At the r2SCAN level, the Mn-Ag-Sn compound MnAg2Sn (space group No. 225) shows a net magnetization of 1.08 μB/atom. According to r2SCAN+rVV10 with HSE06 band edges, a film of P-6m2 MoP (0001) on Fd-3m MgAl2O4 (111) (remark: this method failed a lab check: a barrier's change between two metals on one substrate) has a φ_Bn of 2.96 eV and a φ_Bp of 4.31 eV. At the r2SCAN+rVV10 level, Mg(NH3)2Cl2 (space group C2/m) shows a formation energy from the elements of -0.97 eV per atom. Experiment gives Mg(NH3)2Cl2 (Cmmm) a formation enthalpy of -895.3 kJ/mol, or -0.8436 eV/atom (single crystal). At the r2SCAN+rVV10 level, AsBr6Li2Na (space group No. 146) shows an As–Br nearest-neighbor distance of 2.61 angstrom, a Li–Br nearest-neighbor distance of 2.63 angstrom and a Na–Br nearest-neighbor distance of 2.86 angstrom. At the r2SCAN with HSE06 band edges level, a Sr/Ge (111) Schottky contact shows a φ_Bn of 0.65 eV and a φ_Bp of 0.00 eV. According to r2SCAN, Ba3CaIrO6 (barium calcium iridium oxide) (space group No. 167) has a zz component of the Ba electric-field-gradient tensor in its principal axis system of -12.1 ×10²¹ V/m², a Ba-site field-gradient asymmetry parameter of 0.94, a Ba quadrupolar coupling constant C_Q (absolute value) of 69.1 MHz, a maximum barium nuclear quadrupole resonance (NQR) frequency of 39.3 MHz, a zz component of the Ca electric-field-gradient tensor in its principal axis system of -5.96 ×10²¹ V/m² and a Ca-site field-gradient asymmetry parameter of 0.06. According to r2SCAN, SrTiNiP2 (space group I-4m2) has a number of electrons in occupied 3d states per Ti atom of 3.0, an E_F-referenced center of mass of the occupied Ti 3d partial DOS of -2.64 eV, a number of electrons in occupied 3d states per Ni atom of 8.9, an E_F-referenced center of mass of the occupied Ni 3d partial DOS of -1.94 eV, a number of electrons in occupied 3p states per P atom of 4.2 and an E_F-referenced center of mass of the occupied P 3p partial DOS of -3.67 eV. At the r2SCAN+rVV10 level, C13H13FN2OS (space group P-1) shows a zz component of the O electric-field-gradient tensor in its principal axis system of -17.6 ×10²¹ V/m², an O-site field-gradient asymmetry parameter of 0.04, an O quadrupolar coupling constant C_Q (absolute value) of 10.9 MHz, a maximum oxygen nuclear quadrupole resonance (NQR) frequency of 3.26 MHz, a zz component of the S electric-field-gradient tensor in its principal axis system of 20.7 ×10²¹ V/m² and a S-site field-gradient asymmetry parameter of 0.60. According to r2SCAN, the Au-Bi compound Au3Bi (space group No. 59) has a formation energy from the elements of 0.04 eV per atom. According to PBEsol+DMFT at 600 K with a fixed double counting, FeCo2Pd2Pt (space group Cmmm) has a magnetic-ion share of the DMFT DOS at the gap edge where that share is smaller (0 if gapless or if a wide band sets the gap) of 0.00 % and a site-averaged persistent magnetic moment μ_Fe in DMFT of 2.86 μ_B. At the r2SCAN level, Co9Si4 (cobalt silicide) (space group No. 140) shows a calculated density of 6.45 g/cc, an energy above the convex hull of competing phases of 275 meV per atom, a cohesive energy E_c of 4.73 eV per atom and a density of states at the Fermi level of 0.66 per eV per atom. At the r2SCAN+rVV10 shifted to the HSE06 gap level, BBaS3 (space group No. 1) shows a principal index of refraction at λ = 589 nm with vibration direction 19° from c of 2.08, an index of refraction at 55° to the a-axis for a wavelength of 589 nm of 2.32 and a refractive index at 589 nm in a direction 18° from the b axis of 2.36. At the r2SCAN+rVV10 level, cesium europium tribromide(010) surface (space group No. 62) (terminated by Br over Eu, from the bulk band edges) shows a surface electron affinity of 1.65 eV. According to r2SCAN, YAu8Al4 (space group I4/mmm) has a lightness (L*) of 85, a color coordinate a* of -1, a color parameter b* of 5 and a chroma (C*_ab) of 5. According to r2SCAN, Cd3HgS2Se2(11-20) surface (space group No. 160) (film thickness 4.2 Å) has an E_surf of 0.29 J m-2. At the r2SCAN level, Sr3Pd2Sn9 (space group Immm) shows a strontium 4d density of states at the Fermi energy per eV per strontium atom of 0.33, a palladium 4d density of states at the Fermi energy per eV per palladium atom of 0.25, a tin 5s density of states at the Fermi energy per eV per tin atom of 0.081 and a tin 5p density of states at the Fermi energy per eV per tin atom of 0.37. At the r2SCAN level, Sc6Ag5In (space group Cmmm) shows a K_0 of 86 GPa. According to r2SCAN, Sc3ZrN (scandium zirconium nitride) (space group No. 164) (remark: the magnetic order is undecided) has a net magnetization of 0.00 μB/atom. According to r2SCAN+rVV10, amorphous 75SiO2·25TiO2 (remark: a learned potential made the glass) has a mass density (ρ) of 2.436 g/cc, a Young's modulus of 63.291 GPa, a ⟨CN_cation⟩ of 4.115, an average bond length d_avg of 1.676 angstrom and a per-atom formation energy of -3.027 eV per atom. At the r2SCAN with HSE06 band edges level, Eu substituting for Li (Eu_Li) in Li2MgBr4 (lithium magnesium bromide) (space group No. 65) shows a number of unpaired electrons in the +2 charge state of 6, a number of unpaired electrons in the +1 charge state of 7, a number of unpaired electrons in the 0 charge state of 8 and a number of unpaired electrons in the -1 charge state of 7. According to PBEsol+D3(BJ), the (11-20) facet of Na3LaCl6 (sodium lanthanum chloride) (space group No. 148) (film thickness 7.0 Å) has a surface ionisation energy of 6.75 eV. At the r2SCAN level, the Ni-Au-Bi compound Ni3AuBi8 (space group No. 148) shows a number of electrons in occupied 3d states per Ni atom of 8.9, an E_F-referenced center of mass of the occupied Ni 3d partial DOS of -1.96 eV, a number of electrons in occupied 5d states per Au atom of 9.6, an E_F-referenced center of mass of the occupied Au 5d partial DOS of -4.96 eV, a number of electrons in occupied 6s states per Bi atom of 1.9 and an E_F-referenced center of mass of the occupied Bi 6s partial DOS of -11.01 eV. According to PBEsol, ordered In0.5Al0.5P (space group No. 122) has a lowest Γ-point phonon frequency excluding acoustic modes (imaginary reported as negative) of 79.07 cm^-1. At the HSE06 with spin–orbit coupling level, mobile holes (h⁺) in Mg2CdZn2Se5 (magnesium cadmium zinc selenide) (space group No. 44) shows a thermopower at room temperature for a doping level of 1e+18 cm⁻³ of 500 μV K⁻¹, a thermopower at room temperature for a doping level of 1e+19 cm⁻³ of 303 μV K⁻¹, a thermopower at room temperature for a doping level of 1e+20 cm⁻³ of 118 μV K⁻¹ and a thermopower at room temperature for a doping level of 1e+21 cm⁻³ of 34 μV K⁻¹. At the r2SCAN+D3(BJ) level, C2H3AgClN (space group No. 11) shows a CBM effective mass of 1.81 m_0. According to HSE06 with spin–orbit coupling, the Ca-Mg-Bi compound Ca2MgBi2 (space group No. 36) has a σ_a/τ (undoped, 300 K) of 0.020 ×10¹⁸ per Ω m s, a σ_a/τ (undoped, 600 K) of 0.43 ×10¹⁸ per Ω m s, a σ_a/τ (undoped, 900 K) of 1.6 ×10¹⁸ per Ω m s, a σ_b/τ (undoped, 600 K) of 0.22 ×10¹⁸ per Ω m s and a σ_b/τ (undoped, 900 K) of 0.71 ×10¹⁸ per Ω m s. According to r2SCAN+rVV10, Ba2CdBiSb (barium cadmium bismuth antimonide) (space group No. 36) has a zz component of the Cd electric-field-gradient tensor in its principal axis system of -4.66 ×10²¹ V/m², a Cd-site field-gradient asymmetry parameter of 0.64, a zz component of the Bi electric-field-gradient tensor in its principal axis system of -49.3 ×10²¹ V/m², a Bi-site field-gradient asymmetry parameter of 0.81, a Bi quadrupolar coupling constant C_Q (absolute value) of 503 MHz and a maximum bismuth nuclear quadrupole resonance (NQR) frequency of 79.3 MHz. According to r2SCAN, the (11-2) surface of HfTeO5 (space group C2/c) (ending in 2 O over O) has a filled surface-state position with respect to the VB maximum of 0.36 eV, an energy of the lowest unoccupied surface state below the CBM of 0.25 eV and an isotropic surface stress f (tensile positive) of 2.8 N/m. According to r2SCAN, BaSrTiO4 (space group I4mm) has a Pugh ratio (K/G) of 1.86, a v_l of 6.15 km/s, a shear-wave speed c_s of 3.44 km/s, an average elastic wave velocity v_m of 3.83 km/s, a Θ_D of 468 K and a minimum lattice thermal conductivity κ_min of 1.2 W m-1 K-1. According to LDA, Ru2IrCo3Ni2 (space group Pmmm) (+0.75% biaxial strain in the (001) plane) has a N(E) within ~0.2 eV of E_F of 1.384 states/eV per atom, a near-E_F spin polarization of -12.20 % and a maximum atom-resolved spin moment of 1.363 μ_B. At the PBEsol level, C6H12N2O4Sn (space group No. 15) (remark: doubtful) shows a CBM effective mass of 7.56 m_0. According to DD-RSH-CAM, the Ag self-interstitial (Ag_i) in BaAg2S2 (barium silver sulfide) (space group No. 164) has a charge-state transition level (1+/0) referenced to the VBM of 2.40 eV and a charge-state transition level (1+/0) under the CBM of 0.01 eV.